Calculated properties

DFT-r2SCAN run on Au3BiCa (space group Cmcm) finished: imaginary part of the interband dielectric function at 0.5 eV = 103, imaginary part of the interband dielectric function at 0.75 eV = 55, imaginary part of the interband dielectric function at 1 eV = 35, imaginary part of the interband dielectric function at 1.25 eV = 26, imaginary part of the interband dielectric function at 1.5 eV = 19, imaginary part of the interband dielectric function at 2 eV = 15